formula; space group; functional; remark; result
cubic HfRh₂Cu; Fm3̄m; r2SCAN; -; "unit-cell volume 237.0 Å³; number of atoms in the cell 16"
orthorhombic Ta₃Nb₂N₅; Amm2; LDA; -; "unit-cell volume 209.1 Å³; number of formula units Z 2"
trigonal CsLiHgF₆; P3m1; r2SCAN; doubtful: two programs disagree under PBEsol; "volume of the conventional unit cell 175.6 Å³; number of atoms in the cell 9"
trigonal HgB₂O₃F; P3̄; r²SCAN+rVV10; -; "volume of the unit cell 173.7 Å³; number of atoms in the cell 14"
Nb4CoSi; P4/mcc; r2SCAN; -; conventional cell volume (12 atoms) 190.7 Å³
orthorhombic InGa₄As₂Sb₃; Imm2; MACE-MPA-0+D3(BJ) (machine-learned potential); -; "cell volume V 548.5 Å³; number of atoms in the cell 20"
rhombohedral NiFe; R3̄m; MACE-MPA-0 (machine-learned potential); -; "unit-cell volume (hexagonal axes, Z = 12) 276.7 Å³; volume per atom 11.53 Å³"
rhombohedral Na₂H₃IO₆; R3; r²SCAN+rVV10; -; "unit cell volume (hexagonal axes) 370.8 Å³; number of formula units Z 3"